Calculated properties

crystal	space group	functional	maximum r<sub>ij</sub>^S [pm/V]	largest clamped electro-optic figure of merit n³r/ε with ε along the field [pm/V]	clamped n³r along the optimal direction [pm/V]
Al8Ti3N12	P31m	at 0 K, r2SCAN	20.02	5.03	329.8